Calculated properties

* PtGaV₆ [#200]: MACE-MPA-0 (machine-learned potential) unit cell volume 110.3 Å³, number of formula units Z 1, volume per atom 13.79 Å³